Calculated properties

When Al4 Fe2 Te12 Zn3 in I-42m, #121 is calculated with r2SCAN+rVV10, the computed band gap is 0.61 eV. When Br8 Ce1 Cs1 K2 in P2/m, #10 is calculated with r2SCAN+rVV10, the field gradient Vzz (Cs) is -1.72 ×10²¹ V/m², the field gradient's asymmetry (Cs) is 0.86, the quadrupole coupling size (Cs) is 0.143 MHz, the highest NQR line (Cs) is 0.028 MHz, the field gradient Vzz (K) is 1.01 ×10²¹ V/m² and the field gradient's asymmetry (K) is 0.94.